We ran r²SCAN on MgZr2Pt9 (P4/mmm, No. 123) and found that its DOS at EF with SOC is 0.57 per eV per atom and its E_coh with spin-orbit coupling is 5.88 eV/atom.
We ran r²SCAN on Ta6CrRu3 (P21/m, No. 11) and found that its DOS at EF with SOC is 0.32 per eV per atom and its E_coh with spin-orbit coupling is 7.00 eV/atom.